First-principles data

DFT (PBE) predicts that Al6GaPAs6 (space group No. 44) has a unit cell volume of 648.7 Å³ and a number of atoms in the cell of 28.

r2SCAN+rVV10 predicts that Zn(IO3)2·2H2O (space group No. 2) has a conventional cell volume of 336.9 Å³ and a number of formula units Z of 2.

SOGGA gives ReV (space group No. 11) a unit cell volume (4 atoms) of 54.48 Å³.

DFT (PBEsol) gives Ga7PAs6 (space group No. 160) a unit-cell volume (hexagonal axes, Z = 3) of 935.6 Å³ and a volume per atom of 22.28 Å³.

DFT (r2SCAN) predicts that ZnPtSrSi2 (space group No. 119) has a cell volume of 183.2 Å³ and a number of formula units Z of 2.

DFT (PBEsol) gives TlCuAc2 (space group No. 123) a volume of the conventional unit cell (4 atoms) of 117.8 Å³.

DFT (r2SCAN) gives hafnium diarsenide (HfAs2) (space group No. 62) a unit cell volume (12 atoms) of 225.6 Å³.

r2SCAN+rVV10 gives Bi3Se3S (space group No. 11) a cell volume V of 397.3 Å³ and a number of formula units Z of 2.

DFT (r2SCAN) predicts that Rh6MgSr4Sb6 (space group No. 229) has a cell volume (Z = 2) of 759.9 Å³.

DFT (PBE) gives Al3As2Sb (space group No. 119) a volume of the conventional unit cell (12 atoms) of 307.9 Å³.

DFT (r2SCAN) predicts that sodium bismuth sulfide (NaBiS2) (space group No. 166) has a volume of the unit cell (hexagonal axes, 12 atoms) of 286.7 Å³.

DFT (PBEsol) gives Al2NP (space group No. 160) a unit cell volume (hexagonal axes) of 179.3 Å³ and a number of atoms in the cell of 12.